formula, space group, system, theory, remark, net magnetic moment μ [μ_B/atom]
Li2CdAl, "F-43m, cubic", -, PBEsol, -, 0.0
CsCd5Tl4, "P6mm, hexagonal", -, LDA, -, 0.0
LiSrAs, Pnma, -, r2SCAN+rVV10, -, 0.0
β-zirconium nitride iodide, -, -, r2SCAN+D4, -, 0.0
fluorite-type erbium dihydride, -, -, PBEsol, "doubtful: the run may have ended in a false, metastable or unconverged electronic or spin state", 0.8
BeIn2F4, "Pnma, orthorhombic", -, r2SCAN, -, 0.0
Cs4Ba3Mg10P10, "I4/mmm, tetragonal", -, r2SCAN, -, 0.0
MnAl2O(BO3)2, "R-3, rhombohedral", -, r2SCAN+U, -, 0.4
TiV2CN2, "P-6m2, hexagonal", at the lattice parameters of TiW2CN2, r2SCAN, -, 0.3
HfTiRu2, "P4/mmm, tetragonal", -, r2SCAN, -, 0.0
LiMoN2, "R3m, rhombohedral", -, PBEsol, -, 0.0
Sr2ZrTiO6, P21/c, -, r2SCAN, -, 0.0
CuBe2GaTe4, "I-42m, tetragonal", -, HSE06+D3, -, 0.0
RhAsS, Pca21, -, r2SCAN, -, 0.0
KAgAu2Se2, "C2/m, monoclinic", -, HSE06, -, 0.0
Mn3Ni2Ga, Pmmm, -, r2SCAN, -, 1.7
SrScAs, "I4/mmm, tetragonal", -, r2SCAN+rVV10, -, 0.3
CeRu2Ga2B, P4/mmm, -, r2SCAN, the magnetic order is undecided, 0.0
potassium borofluoride, "I-42m, tetragonal", -, PBEsol, -, 0.0
2H-NbS2, P63/mmc, -, PBEsol, -, 0.0
LiLaTa2O7, I-4m2, -, HSE06, -, 0.0
CaIn7N2, "P-3m1, trigonal", -, r2SCAN+rVV10, -, 0.0
SrLu2Ga2O7, "I4/mmm, tetragonal", -, r2SCAN, -, 0.0
As2TeSe2, "C2, monoclinic", -, r2SCAN+D4, -, 0.0
Cs2TlInTe4, I-42m, -, r2SCAN+rVV10, -, 0.0
Si5C2N4, "P31m, trigonal", -, PBE, -, 0.0
NiPaTe, "P4/nmm, tetragonal", -, r2SCAN, the magnetic order is undecided, 0.0
CoF3, Cmmm, -, HSE06, -, 0.0
Cu2ZnSiSe4, Pc, -, r2SCAN+rVV10, -, 0.0
YZrNi2, Pmmn, -, r2SCAN, -, 0.0
LiAcSb2Te, P4/nmm, -, r2SCAN+rVV10, -, 0.0
SrGa2N2, "R-3m, rhombohedral", -, r2SCAN, -, 0.0